crystal	symmetry	theory	E_f [eV/atom]
GeSi2Se6	C2/c	r2SCAN+rVV10	-0.38